Calculated properties

At the DFT-PBEsol level, As3FeO7 (space group C2221) (remark: not the ground state) shows a total magnetization of 1.71 μB per formula unit.